[LDA] L12 Pt3Sn (Pm-3m): volume of the conventional unit cell (Z = 1) = 63.04 Å³